Calculations on Rb$_2$NaNpO$_4$ in P2/m, no. 10 with r2SCAN shifted to the HSE06 gap yield an index of refraction at 589 nm for light polarized 54° from the c-axis of 1.73, a refractive index at 589 nm in a direction 36° from the a axis of 1.89 and a refractive index n$_b$ at 589 nm of 1.97. Calculations on Dy2OSeF2 in P63/m with r2SCAN shifted to the HSE06 gap yield an index of refraction at 589 nm for light polarized perpendicular to the c-axis of 2.14 and a refractive index n in the crystallographic c direction at λ = 589 nm of 2.27. With r2SCAN+rVV10 shifted to the HSE06 gap, we obtain for RbSc$_5$Te$_8$ in C2/m, no. 12 an index of refraction at 589 nm for light polarized 7° from the c-axis of 3.72, a refractive index n$_b$ at 589 nm of 4.09 and a 589 nm index of refraction with vibration direction approximately normal to (100) of 4.21. With r2SCAN+rVV10 shifted to the HSE06 gap, we obtain for Li2TlInCl6 in R-3 an index of refraction at 589 nm for light polarized perpendicular to the c-axis of 1.79 and a refractive index n in the crystallographic c direction at λ = 589 nm of 1.84. With r2SCAN+rVV10 shifted to the HSE06 gap, we obtain for TlSbTe$_2$ in R-3m, no. 166 an index of refraction at 589 nm for light polarized perpendicular to the c-axis of 5.87 and a refractive index n in the crystallographic c direction at λ = 589 nm of 5.97. With r2SCAN+rVV10 shifted to the HSE06 gap, we obtain for C$_{17}$H$_{12}$ClN$_3$O$_5$ in P-1, no. 2 a refractive index at 589 nm for light polarized at 16° to b of 1.57, an index of refraction at 589 nm for light polarized 29° from the c-axis of 2.00 and a refractive index at 589 nm in a direction 56° from the a axis of 2.35. With r2SCAN shifted to the HSE06 gap, we obtain for Ca$_2$Fe$_2$N$_3$ in C2/m, no. 12 an index of refraction at 589 nm for light polarized 32° from the c-axis of 3.00, a refractive index at 589 nm for light polarized at 44° to b of 3.78 and a refractive index at 589 nm for light polarized at 46° to b of 3.90. Calculations on Li$_4$PtSiO$_6$ in C2, no. 5 with r2SCAN shifted to the HSE06 gap yield a refractive index at 589 nm normal to the ab plane of 1.93, a refractive index n$_b$ at 589 nm of 2.12 and an a-axis refractive index at 589 nm of 2.13. Calculations on AuCrO2 in R-3m with r2SCAN+U shifted to the HSE06 gap yield an index of refraction at 589 nm for light polarized perpendicular to the c-axis of 3.35 and a refractive index n in the crystallographic c direction at λ = 589 nm of 2.73. With r2SCAN shifted to the HSE06 gap, we obtain for Cu$_3$As$_4$O$_6$F$_6$ in Cm, no. 8 a n(589 nm) nearly ⊥ ab of 1.90, a refractive index n$_b$ at 589 nm of 1.95 and a refractive index at 589 nm in a direction 3° from the a axis of 2.02. With r2SCAN shifted to the HSE06 gap, we obtain for Cu$_4$ZnFeGe$_2$S$_8$ in Amm2, no. 38 an a-axis refractive index at 589 nm of 3.42, a refractive index n$_b$ at 589 nm of 3.49 and a refractive index n in the crystallographic c direction at λ = 589 nm of 3.61. Calculations on LiAgP$_2$S$_6$ in C2/c, no. 15 with r2SCAN shifted to the HSE06 gap yield a refractive index n$_b$ at 589 nm of 2.58, a refractive index at 589 nm in a direction 41° from the a axis of 2.59 and an index of refraction at 589 nm for light polarized 21° from the c-axis of 2.70. Calculations on Zn$_3$(PO$_4$)$_2$·8H$_2$O in C2/m, no. 12 with r2SCAN+rVV10 shifted to the HSE06 gap yield a refractive index at 589 nm in a direction 17° from the a axis of 1.60, a refractive index n$_b$ at 589 nm of 1.61 and an index of refraction at 589 nm for light polarized 32° from the c-axis of 1.63. Calculations on C$_{20}$H$_{18}$F$_8$I$_2$N$_4$O$_2$ in P-1, no. 2 with r2SCAN+rVV10 shifted to the HSE06 gap yield an index of refraction at 589 nm for light polarized 57° from the c-axis of 1.56, a refractive index at 589 nm in a direction 35° from the a axis of 1.76 and a refractive index at 589 nm for light polarized at 26° to b of 1.94. Calculations on Li4PdGeO6 in C2 with r2SCAN shifted to the HSE06 gap yield a refractive index at 589 nm normal to the ab plane of 2.10, a refractive index n$_b$ at 589 nm of 2.30 and an a-axis refractive index at 589 nm of 2.30. With r2SCAN+rVV10 shifted to the HSE06 gap, we obtain for Tl$_3$USb$_3$S$_8$ in R-3m, no. 166 an index of refraction at 589 nm for light polarized perpendicular to the c-axis of 4.16 and a refractive index n in the crystallographic c direction at λ = 589 nm of 4.10.